Simulation summary

1. PuFr₃F₇ [Cm, no. 8]: r²SCAN total magnetic moment 4.00 μB per formula unit
2. Co₃Ta₂Ti [P3̄, no. 147]: GGA-PBE total magnetic moment 0.10 μB per formula unit
3. Sn₃Ni₂₀B₆ [Fm3̄m, no. 225]: r²SCAN total magnetic moment 0.00 μB per formula unit
4. Ru₂WB₅ [P3̄m1, no. 164]: r²SCAN total magnetic moment 0.00 μB per formula unit
5. CoMnAs₄ [P2/m, no. 10]: LAK (remark: another spin order may be lower) total magnetic moment 2.11 μB per formula unit
6. FeSc₄Ge₈ [Pmm2, no. 25]: r²SCAN total magnetic moment 0.00 μB per formula unit
7. TaMnGa4Al2 [P-4m2]: r²SCAN total magnetic moment 0.00 μB per formula unit
8. PrPdSb [P63mc]: r²SCAN (remark: 4f moments left out) total magnetic moment 0.00 μB per formula unit